First-principles data

r2SCAN meta-GGA predicts that Y4In3Ga [Pmm2] has a magnetic polarization J of 0.046 T and a spin polarization at the Fermi level of 36 %.
r2SCAN meta-GGA gives CoHfScSi2 [No. 12] a magnetic polarization J of 0.081 T and a spin polarization at the Fermi level of 20 %.
r2SCAN+U gives BaF6Ni2 [No. 162] a magnetic polarization J of 0.34 T.
r2SCAN+rVV10 gives K2CeUTe4 [P2/m] a magnetic polarization J of 0.16 T.
r2SCAN+U predicts that CCoKO7P [No. 2] has a magnetic polarization J of 0.087 T.
r2SCAN meta-GGA predicts that Nb2Ru3Zr [No. 65] has a magnetic polarization J of 0.097 T and a spin polarization at the Fermi level of 53 %.
r2SCAN+U predicts that InPuSn2Br8 [P-1] has a magnetic polarization J of 0.13 T.
r2SCAN+U predicts that Li2VF5·H2O [No. 2] has a magnetic polarization J of 0.21 T.
r2SCAN+rVV10 predicts that MgO8Ru2 [No. 1] has a magnetic polarization J of 0.13 T.
r2SCAN meta-GGA gives Na4LiCe3S8 [R-3m] a magnetic polarization J of 0.031 T and a spin polarization at the Fermi level of 100 %.
r2SCAN+rVV10 gives ClCrS [No. 160] a magnetic polarization J of 0.59 T.
r2SCAN meta-GGA predicts that Fe6RhPt [P4/mmm] has a magnetic polarization J of 2.17 T and a spin polarization at the Fermi level of -42 %.
r2SCAN+U gives RbPb2UBr8 [P2/m] a magnetic polarization J of 0.074 T.
r2SCAN meta-GGA gives Ce3Zn11 [Immm] a magnetic polarization J of 0.16 T.
r2SCAN meta-GGA gives Fe9W2Zr [No. 166] a magnetic polarization J of 1.52 T and a spin polarization at the Fermi level of 16 %.
r2SCAN meta-GGA predicts that Ni15PtGe4 [P4/mmm] has a magnetic polarization J of 0.22 T and a spin polarization at the Fermi level of -67 %.
r2SCAN+rVV10 predicts that TiVS4 [C2/m] has a magnetic polarization J of 0.11 T and a spin polarization at the Fermi level of 83 %.
r2SCAN meta-GGA gives AlFeV6 [No. 200] a magnetic polarization J of 0.071 T and a spin polarization at the Fermi level of -3 %.
r2SCAN meta-GGA gives Ce2CrIrO2P2 [No. 115] a magnetic polarization J of 0.33 T and a spin polarization at the Fermi level of 74 %.
r2SCAN+rVV10 predicts that C6H16Cu2F4N2O6P2 [No. 14] has a magnetic polarization J of 0.067 T.
r2SCAN+U gives Co3F12RuTl2 [No. 12] a magnetic polarization J of 0.040 T.
r2SCAN meta-GGA predicts that CuSc3Zn3 [No. 44] has a magnetic polarization J of 0.072 T and a spin polarization at the Fermi level of 20 %.
r2SCAN meta-GGA gives Ag2In5La4 [No. 10] a magnetic polarization J of 0.023 T and a spin polarization at the Fermi level of 9 %.
r2SCAN meta-GGA predicts that Cs2NaCaF6 [Fm-3m] has a magnetic polarization J of 0.063 T and a spin polarization at the Fermi level of -100 %.